We ran r2SCAN+U on CsNiCr<sub>2</sub>O<sub>8</sub> (#2) and found that its hole effective mass along [010] is 1.6 m0, its hole eff. mass (21° from [10−1]) is 7.8 m0 and its hole eff. mass (22° from [111]) is 17 m0.
We ran DFT-HSE06 on the (110) surface of Y4HfRh5 (P4/mmm) (7.0 Å film) (remark: doubtful: it includes the strain energy of another functional's geometry) and found that its surface energy is 1.42 J/m2.
We ran r2SCAN+rVV10 on Pb<sub>2</sub>PoS (#166) and found that its electron DOS mass m<sub>de</sub> is 0.29 m0, its effective DOS N<sub>c</sub> (T = 300 K) is 3.9e+18 per cm³, its splitting between the lowest and second-lowest conduction bands is 1.07 eV, its hole effective mass is 0.16 m0, its hole DOS effective mass is 0.22 m0 and its valence band effective density of states N<sub>v</sub> at room temperature is 2.6e+18 per cm³.
We ran r2SCAN+rVV10 with HSE06 band edges on Cr on Ge's site in δ-GeS2 (I41/acd) (remark: further charges may be stable) and found that its (0/+) level relative to the valence band maximum is 0.58 eV, its (0/+) level's depth below the conduction band minimum is 2.77 eV, its (−/0) level relative to the valence band maximum is 2.04 eV, its (−/0) level's depth below the conduction band minimum is 1.32 eV, its (2−/−) level relative to the valence band maximum is 3.32 eV and its (2−/−) level's depth below the conduction band minimum is 0.04 eV.
When the tetragonal BaAu<sub>2</sub>O<sub>4</sub> (110)/cubic BaSnO<sub>3</sub> (110) interface is calculated with r2SCAN+rVV10, the work of interfacial separation is 1.09 J/m2, the shortest interatomic distance across the interface is 1.97 Å and the interface dipole is 0.974 eV.
When Dy6NiCl10 (P-1) is calculated with r2SCAN+rVV10, the Ni-site V<sub>zz</sub> is -1.32 ×10²¹ V/m², the Ni quadrupolar asymmetry parameter η<sub>Q</sub> is 0.73, the abs(C<sub>Q</sub>) for Ni is 5.15 MHz and the position of the highest-frequency peak in the nickel NQR spectrum is 2.80 MHz.
We ran DFT-r2SCAN on SrZr2F10 (C2/c) and found that its linear pressure coefficient of E<sub>g</sub> is 62.1 meV/GPa, its calculated volume deformation potential of the band gap a<sub>V</sub> is -2.58 eV, its calculated derivative of the smallest direct gap with respect to ln V is -2.62 eV and its K is 41.6 GPa.
When BaNb<sub>4</sub>O<sub>5</sub>F (#123) is calculated with DFT-r2SCAN, the atomic volume is 13.3 A^3/atom.
We ran DFT-r2SCAN on Ti6SiC4 (Cmcm) and found that its bare Drude plasma energy is 2.98 eV, its minimum unscreened ħω_p over polarizations is 2.18 eV, its ħω of the lowest plasmon is 21.54 eV, its percentage of solar radiation absorbed by an opaque slab is 49 %, its visible light transmission (VLT) through a 10 nm film is 22 % and its bandwidth of hyperbolic dispersion is 0.00 eV.
We ran DD-RSH-CAM on C on O's site in Sc2(SeO3)3 (P63/m) (site 12i at 0.17 0.75 0.58) (remark: further charges may be stable) and found that its (2−/0) level relative to the valence band maximum is 5.40 eV and its (2−/0) level's depth below the conduction band minimum is 2.59 eV.
We ran DFT-r2SCAN on Sr<sub>4</sub>CaMg<sub>2</sub> (#166) and found that its ε<sub>2</sub> at 0.5 eV excluding the intraband (Drude) term is 76, its ε<sub>2</sub> at 0.75 eV excluding the intraband (Drude) term is 37, its ε<sub>2</sub> at 1 eV excluding the intraband (Drude) term is 22, its ε<sub>2</sub> at 1.25 eV excluding the intraband (Drude) term is 14, its ε<sub>2</sub> at 1.5 eV excluding the intraband (Drude) term is 9.6 and its ε<sub>2</sub> at 2 eV excluding the intraband (Drude) term is 5.1.
We ran r2SCAN and r2SCAN+rVV10 on ZnIn<sub>2</sub>Te<sub>3</sub>Se (#1) (remark: signs depend on the cell's orientation) and found that its electronic part of the linear electro-optic coefficient r<sub>63</sub> is 4.61 pm/V, its electronic part of the linear electro-optic coefficient r<sub>52</sub> is 4.68 pm/V, its electronic part of the linear electro-optic coefficient r<sub>41</sub> is 4.67 pm/V, its electronic part of the linear electro-optic coefficient r<sub>13</sub> is -0.50 pm/V, its electronic part of the linear electro-optic coefficient r<sub>53</sub> is -0.37 pm/V and its electronic part of the linear electro-optic coefficient r<sub>51</sub> is -0.63 pm/V.
We ran DFT-r2SCAN on Y3Mg3Ag2Zn (P-62m) and found that its stiffness coefficient c<sub>11</sub> is 87.1 GPa, its stiffness coefficient c<sub>12</sub> is 38.0 GPa, its stiffness coefficient c<sub>13</sub> is 55.5 GPa, its stiffness coefficient c<sub>33</sub> is 73.8 GPa and its stiffness coefficient c<sub>44</sub> is 42.9 GPa.
When Zr<sub>2</sub>As<sub>3</sub>Se (#99) is calculated with DFT-r2SCAN, the reflectance at a wavelength of 450 nm is 50 %, the reflectance at a wavelength of 550 nm is 54 %, the reflectance at a wavelength of 633 nm is 50 % and the reflectance at a wavelength of 650 nm is 51 %.
When Mg4NiIn (Immm) is calculated with DFT-r2SCAN, the stiffness coefficient c<sub>44</sub> is 35.2 GPa, the stiffness coefficient c<sub>55</sub> is 15.8 GPa and the stiffness coefficient c<sub>66</sub> is 11.8 GPa.
When Cr3SiTe4 (Cmmm) is calculated with DFT-r2SCAN, the atomic volume is 31.0 A^3/atom.